Computed values

[r2SCAN] monoclinic RbSmP4O12 [C2/c], at T = 600 K: lattice thermal conductivity within one 100 nm grain (a) = 1.0 W/(m K), lattice thermal conductivity within one 100 nm grain (b) = 0.97 W/(m K), lattice thermal conductivity within one 100 nm grain (c) = 0.87 W/(m K)
[r2SCAN] triclinic Ba3Ge2B6O16 [P-1], at T = 300 K: lattice thermal conductivity within one 100 nm grain (a) = 2.0 W/(m K), lattice thermal conductivity within one 100 nm grain (b) = 1.0 W/(m K), lattice thermal conductivity within one 100 nm grain (c) = 1.9 W/(m K)
[r²SCAN+rVV10] hexagonal Sb2Si3O9 [P63/m], at T = 300 K: lattice thermal conductivity within one 100 nm grain (a) = 2.1 W/(m K), lattice thermal conductivity within one 100 nm grain (b) = 2.1 W/(m K), lattice thermal conductivity within one 100 nm grain (c) = 1.4 W/(m K)
[r2SCAN] plattnerite (plumbic oxide), at T = 600 K: lattice thermal conductivity within one 100 nm grain (a) = 4.4 W/(m K), lattice thermal conductivity within one 100 nm grain (b) = 4.4 W/(m K), lattice thermal conductivity within one 100 nm grain (c) = 5.2 W/(m K)
[r²SCAN+rVV10] monoclinic SrLaAgS3 [P21/m], at T = 300 K: lattice thermal conductivity within one 100 nm grain (a) = 0.88 W/(m K), lattice thermal conductivity within one 100 nm grain (b) = 1.2 W/(m K), lattice thermal conductivity within one 100 nm grain (c) = 0.80 W/(m K)
[r2SCAN] NdCuO2 [R-3m], at 300 K: lattice thermal conductivity within one 100 nm grain (a) = 4.3 W/(m K), lattice thermal conductivity within one 100 nm grain (b) = 4.3 W/(m K), lattice thermal conductivity within one 100 nm grain (c) = 4.5 W/(m K)
[r2SCAN] Y2ZnTiO6 [R3], at 300 K: lattice thermal conductivity within one 100 nm grain (a) = 3.7 W/(m K), lattice thermal conductivity within one 100 nm grain (b) = 3.7 W/(m K), lattice thermal conductivity within one 100 nm grain (c) = 3.1 W/(m K)
[r²SCAN+rVV10] rhombohedral TlDyS2 [R-3m], at T = 300 K: lattice thermal conductivity within one 100 nm grain (a) = 2.0 W/(m K), lattice thermal conductivity within one 100 nm grain (b) = 2.0 W/(m K), lattice thermal conductivity within one 100 nm grain (c) = 0.90 W/(m K)
[r2SCAN] monoclinic CuZnV2O7 [C2], at T = 300 K: lattice thermal conductivity within one 100 nm grain (a) = 1.3 W/(m K), lattice thermal conductivity within one 100 nm grain (b) = 1.6 W/(m K), lattice thermal conductivity within one 100 nm grain (c) = 1.8 W/(m K)
[r2SCAN] orthorhombic ScVCo2Sb2 [Pmn21], at T = 300 K: lattice thermal conductivity within one 100 nm grain (a) = 6.8 W/(m K), lattice thermal conductivity within one 100 nm grain (b) = 5.3 W/(m K), lattice thermal conductivity within one 100 nm grain (c) = 7.2 W/(m K)
[r²SCAN+rVV10] trigonal BaCd2P2 [P-3m1], at T = 300 K: lattice thermal conductivity within one 100 nm grain (a) = 3.7 W/(m K), lattice thermal conductivity within one 100 nm grain (b) = 3.7 W/(m K), lattice thermal conductivity within one 100 nm grain (c) = 2.9 W/(m K)
[r²SCAN+U] orthorhombic MgZnV4O10 [Amm2], at T = 300 K: lattice thermal conductivity within one 100 nm grain (a) = 2.7 W/(m K), lattice thermal conductivity within one 100 nm grain (b) = 4.2 W/(m K), lattice thermal conductivity within one 100 nm grain (c) = 2.3 W/(m K)
[r²SCAN+U] rhombohedral MnFeTi(PO4)3 [R3c], at T = 300 K: lattice thermal conductivity within one 100 nm grain (a) = 2.2 W/(m K), lattice thermal conductivity within one 100 nm grain (b) = 2.2 W/(m K), lattice thermal conductivity within one 100 nm grain (c) = 1.9 W/(m K)
[r2SCAN] orthorhombic CaGaO(BO3) [Ccc2], at T = 300 K: lattice thermal conductivity within one 100 nm grain (a) = 2.3 W/(m K), lattice thermal conductivity within one 100 nm grain (b) = 2.1 W/(m K), lattice thermal conductivity within one 100 nm grain (c) = 3.2 W/(m K)
[r2SCAN] tetragonal MgZnSi2As4 [I-4], at T = 600 K: lattice thermal conductivity within one 100 nm grain (a) = 3.9 W/(m K), lattice thermal conductivity within one 100 nm grain (b) = 3.9 W/(m K), lattice thermal conductivity within one 100 nm grain (c) = 3.5 W/(m K)
[r2SCAN] orthorhombic BaSr3Si2 [Pmc21], at T = 600 K: lattice thermal conductivity within one 100 nm grain (a) = 0.56 W/(m K), lattice thermal conductivity within one 100 nm grain (b) = 0.52 W/(m K), lattice thermal conductivity within one 100 nm grain (c) = 0.50 W/(m K)
[r2SCAN] monoclinic BaPd2S4 [P21/m], at T = 600 K: lattice thermal conductivity within one 100 nm grain (a) = 1.1 W/(m K), lattice thermal conductivity within one 100 nm grain (b) = 1.6 W/(m K), lattice thermal conductivity within one 100 nm grain (c) = 0.82 W/(m K)
[r²SCAN+rVV10] monoclinic KNdSiS4 [P21], at T = 600 K: lattice thermal conductivity within one 100 nm grain (a) = 0.61 W/(m K), lattice thermal conductivity within one 100 nm grain (b) = 0.65 W/(m K), lattice thermal conductivity within one 100 nm grain (c) = 0.39 W/(m K)
[r2SCAN] LaYO3 [P21/m], at 600 K: lattice thermal conductivity within one 100 nm grain (a) = 1.7 W/(m K), lattice thermal conductivity within one 100 nm grain (b) = 2.8 W/(m K), lattice thermal conductivity within one 100 nm grain (c) = 2.0 W/(m K)
[r²SCAN+U] monoclinic Zn2MnTa2O8 [C2/c], at T = 600 K: lattice thermal conductivity within one 100 nm grain (a) = 1.5 W/(m K), lattice thermal conductivity within one 100 nm grain (b) = 1.9 W/(m K), lattice thermal conductivity within one 100 nm grain (c) = 2.5 W/(m K)
[r²SCAN+U+rVV10] trigonal TiBr2 (titanium(II) bromide) [P-3m1], at T = 300 K: lattice thermal conductivity within one 100 nm grain (a) = 5.9 W/(m K), lattice thermal conductivity within one 100 nm grain (b) = 5.9 W/(m K), lattice thermal conductivity within one 100 nm grain (c) = 0.71 W/(m K)
[r²SCAN+rVV10] CdSnSb2 [I-42d], at 300 K: lattice thermal conductivity within one 100 nm grain (a) = 2.3 W/(m K), lattice thermal conductivity within one 100 nm grain (b) = 2.3 W/(m K), lattice thermal conductivity within one 100 nm grain (c) = 2.2 W/(m K)
[r2SCAN] berthierite (FeSb2S4) [Pnma], at T = 300 K: lattice thermal conductivity within one 100 nm grain (a) = 0.67 W/(m K), lattice thermal conductivity within one 100 nm grain (b) = 2.0 W/(m K), lattice thermal conductivity within one 100 nm grain (c) = 0.50 W/(m K)
[r2SCAN] monoclinic CsSi(P2O7)F [P21], at T = 600 K: lattice thermal conductivity within one 100 nm grain (a) = 2.2 W/(m K), lattice thermal conductivity within one 100 nm grain (b) = 1.1 W/(m K), lattice thermal conductivity within one 100 nm grain (c) = 0.51 W/(m K)
[r2SCAN] monoclinic TlSr2NbO6 [P21/c], at T = 300 K: lattice thermal conductivity within one 100 nm grain (a) = 2.1 W/(m K), lattice thermal conductivity within one 100 nm grain (b) = 2.0 W/(m K), lattice thermal conductivity within one 100 nm grain (c) = 2.1 W/(m K)
[r2SCAN] monoclinic PtSiSb [P21/c], at T = 600 K: lattice thermal conductivity within one 100 nm grain (a) = 5.2 W/(m K), lattice thermal conductivity within one 100 nm grain (b) = 6.8 W/(m K), lattice thermal conductivity within one 100 nm grain (c) = 5.6 W/(m K)
[r2SCAN] rhombohedral Sr3GdRhO6 [R-3c], at T = 300 K: lattice thermal conductivity within one 100 nm grain (a) = 2.9 W/(m K), lattice thermal conductivity within one 100 nm grain (b) = 2.9 W/(m K), lattice thermal conductivity within one 100 nm grain (c) = 4.9 W/(m K)
[r²SCAN+rVV10] monoclinic SbOSe [C2], at T = 600 K: lattice thermal conductivity within one 100 nm grain (a) = 0.84 W/(m K), lattice thermal conductivity within one 100 nm grain (b) = 1.4 W/(m K), lattice thermal conductivity within one 100 nm grain (c) = 0.56 W/(m K)
[r²SCAN+rVV10] triclinic ZnAl2Te2Se2 [P1], at T = 600 K: lattice thermal conductivity within one 100 nm grain (a) = 2.0 W/(m K), lattice thermal conductivity within one 100 nm grain (b) = 2.2 W/(m K), lattice thermal conductivity within one 100 nm grain (c) = 2.5 W/(m K)
[r²SCAN+rVV10] rhombohedral Cs3Ho2Br9 [R-3c], at T = 300 K: lattice thermal conductivity within one 100 nm grain (a) = 0.27 W/(m K), lattice thermal conductivity within one 100 nm grain (b) = 0.27 W/(m K), lattice thermal conductivity within one 100 nm grain (c) = 0.33 W/(m K)
[r²SCAN+rVV10] TiP2Se6 [R3], at 600 K: lattice thermal conductivity within one 100 nm grain (a) = 1.9 W/(m K), lattice thermal conductivity within one 100 nm grain (b) = 1.9 W/(m K), lattice thermal conductivity within one 100 nm grain (c) = 0.40 W/(m K)
[r²SCAN+U] olivine lithium iron(II) phosphate, at T = 300 K: lattice thermal conductivity within one 100 nm grain (a) = 2.0 W/(m K), lattice thermal conductivity within one 100 nm grain (b) = 3.5 W/(m K), lattice thermal conductivity within one 100 nm grain (c) = 2.7 W/(m K)